DFT results

Co₂MoPt [I4/mmm] | PET-OMat-S (machine-learned potential) | volume of the unit cell (Z = 2) 104.5 Å³
Al₃GaLa [I4mm] | PBEsol+D3(BJ) | volume of the unit cell (10 atoms) 196.6 Å³
TaW [P4/nmm] | rSCAN | volume of the unit cell 67.46 Å³ | number of atoms in the cell 4
C₄Ge₂SiSn [Aem2] | DFT (PBEsol) | volume of the unit cell (32 atoms) 398.4 Å³
Si₅Y [P2/m] | DFT (r2SCAN) | volume of the unit cell (Z = 12) 1475 Å³
rh-In₂O₃ | DFT (PBE) | volume of the unit cell (hexagonal axes) 395.2 Å³ | number of atoms in the cell 30
AgCuMo₆ [Pm3̄] | PET-OMat-S (machine-learned potential) | volume of the unit cell 123.8 Å³ | number of formula units Z 1 | volume per atom 15.48 Å³
DyFS [P4/nmm] | r2SCAN+rVV10 | volume of the unit cell (6 atoms) 95.16 Å³
Bi4Sb2Se3 [P-3m1] | rVV10 | volume of the unit cell 283.9 Å³ | number of formula units Z 1 | volume per atom 31.54 Å³
Al₂GaIn₆N₁₀Sc [C2] | HSE12s | volume of the unit cell (40 atoms) 545.7 Å³
CrNiO₆Ti₂ [R3] | PET-OMat-S (machine-learned potential) (remark: not the ground state) | volume of the unit cell (hexagonal axes) 320.5 Å³ | number of atoms in the cell 30
IrLiPbZr [F4̄3m] | MS2 | volume of the unit cell (16 atoms) 274.8 Å³
Cr3Ge [Pm-3n] | AM05 | volume of the unit cell 92.35 Å³ | number of formula units Z 2 | volume per atom 11.54 Å³
Ba₃P₄S₁₆Tb₂ [Pbcn] | DFT (r2SCAN) | volume of the unit cell (Z = 4) 2543 Å³ | volume per atom 25.43 Å³
CsCl-type RuSi [Pm-3m] | HISS | volume of the unit cell (2 atoms) 24.07 Å³
Pb [I4₁/amd] | PET-MAD-S 1.6 (machine-learned potential) | volume of the unit cell 129.3 Å³ | number of atoms in the cell 4
Ru3CuAl2 [P4/mmm] | vdW-DF3-opt1 | volume of the unit cell 78.28 Å³ | number of atoms in the cell 6 | volume per atom 13.05 Å³
PtY₄Zn₃ [Im3̄m] | DFT (r2SCAN) | volume of the unit cell 352.3 Å³ | number of atoms in the cell 16
Ag₂Al [P4/nmm] | DFT (r2SCAN) | volume of the unit cell 100.7 Å³ | number of formula units Z 2
CuMg₂Rh₂Sc₅ [P4/mbm] | DFT (r2SCAN) | volume of the unit cell 406.8 Å³ | number of formula units Z 2
K2O [P42/mnm] | PET-OMAD-S (machine-learned potential) | volume of the unit cell 151.2 Å³ | number of formula units Z 2 | volume per atom 25.19 Å³
SbSe₄Te [P2/m] | r2SCAN+rVV10 | volume of the unit cell 162.1 Å³ | number of formula units Z 1
ordered HgSe₀.₅Te₀.₅ [Pmmm] | DFT (r2SCAN) | volume of the unit cell (4 atoms) 104.4 Å³ | volume per atom 26.10 Å³
HgMg₃Se₂Te₂ [R3m] | LDA+U | volume of the unit cell (hexagonal axes) 699.9 Å³ | number of formula units Z 3